Computed values

LDA run on monoclinic wolframite-type CuO4W (remark: not the ground state; doubtful) finished: conventional cell volume = 123.9 Å³, number of atoms in the cell = 12
r²SCAN run on CoGeIrTi (I-4m2) finished: volume of the unit cell = 106.3 Å³, number of atoms in the cell = 8
r²SCAN run on B3O6Sm (C2) finished: cell volume = 220.2 Å³, number of atoms in the cell = 20
r2SCAN+rVV10 run on Ba2ClSb (R-3m) finished: unit cell volume (hexagonal axes) = 467.2 Å³, number of formula units Z = 3
RPBE run on In2Na2S6Si (Cc) finished: volume of the unit cell (44 atoms) = 1220 Å³
r2SCAN+rVV10 run on Cr2Mg2S5 (P2/m) finished: unit cell volume = 1315 Å³, number of formula units Z = 8, volume per atom = 18.26 Å³
r²SCAN run on HfSc6Zr5 (C2/m) finished: unit cell volume = 567.8 Å³, number of atoms in the cell = 24
r²SCAN run on Pt2Ni2GeTi (P4mm) finished: conventional cell volume (6 atoms) = 84.15 Å³
PBEsol run on As2Fe5Sb2 (Imm2) finished: unit-cell volume = 263.5 Å³, number of formula units Z = 2
r²SCAN run on Ba4O10Ti3 (Fmm2) finished: unit cell volume = 951.3 Å³, number of formula units Z = 4
MACE-MPA-0 (machine-learned potential) run on cubic perovskite SrNbO3 (Pm-3m) finished: unit cell volume (5 atoms) = 67.85 Å³
PBEsol run on Al (I4/mmm) finished: cell volume = 32.47 Å³, number of atoms in the cell = 2
SCAN run on OSn (C2/m) finished: conventional cell volume = 356.7 Å³, number of atoms in the cell = 20
PBEsol run on Zn2Cd2SeTe3 (Amm2) finished: volume of the conventional unit cell = 470.8 Å³, number of atoms in the cell = 16
r²SCAN run on Si2W (Cmcm) finished: unit-cell volume = 163.9 Å³, number of formula units Z = 4
PET-MAD-S 1.6 (machine-learned potential) run on Cd4S3Se (Cm) finished: volume of the conventional unit cell = 418.9 Å³, number of atoms in the cell = 16
r2SCAN+rVV10 run on C5H3NI2 (Fmm2) finished: volume of the unit cell (44 atoms) = 695.6 Å³
PBEsol run on SnGe4S3Te2 (I4mm) finished: unit cell volume = 472.1 Å³, number of formula units Z = 2
PBEsol run on Co4Rh (I4/mmm) finished: volume of the unit cell (Z = 2) = 111.7 Å³, volume per atom = 11.17 Å³
r²SCAN run on Fe2CoAl (Immm) finished: unit cell volume (8 atoms) = 94.64 Å³, volume per atom = 11.83 Å³
HSE06 run on I7In4Rb3 (R3) finished: cell volume V (hexagonal axes, 42 atoms) = 1975 Å³, volume per atom = 47.02 Å³
PET-MAD-S 1.6 (machine-learned potential) run on In4Ga2P3Sb3 (P3m1) finished: volume of the unit cell = 338.9 Å³, number of formula units Z = 1
r²SCAN run on AuCTi2V (P4/mmm) finished: unit cell volume (Z = 1) = 69.85 Å³
r²SCAN run on Y3HfRu4 (R-3m) finished: cell volume V (hexagonal axes) = 449.3 Å³, number of formula units Z = 3
PET-OMat-S (machine-learned potential) run on Al2CoCu (R3m) finished: cell volume (hexagonal axes) = 160.2 Å³, number of formula units Z = 3
LDA run on BiGaGe2S5 (P3m1) finished: cell volume = 178.6 Å³, number of formula units Z = 1, volume per atom = 19.84 Å³
PET-OMAD-S (machine-learned potential) run on wurtzite AlN (P63mc) finished: cell volume (Z = 2) = 41.87 Å³
r²SCAN run on FeIrLaSi2 (I-4m2) finished: unit cell volume = 170.3 Å³, number of formula units Z = 2
r2SCAN+rVV10 run on GeIY (P-3m1) finished: unit-cell volume = 176.3 Å³, number of formula units Z = 2
N12 run on Pb3SSnTe3 (Pmm2) finished: unit cell volume = 257.1 Å³, number of atoms in the cell = 8
PBEsol run on Ba2CaS3 (P-3m1) finished: volume of the conventional unit cell (Z = 1) = 170.5 Å³, volume per atom = 28.41 Å³
r²SCAN run on AgAl2LiSe4 (I-4) finished: volume of the conventional unit cell (16 atoms) = 382.5 Å³, volume per atom = 23.91 Å³